First-principles data

Compound & Symmetry & Method & Spin moment of W [μB] \\
\hline
tungsten(IV) telluride & Pmn2$_1$, orthorhombic & HSEsol & 0.00 \\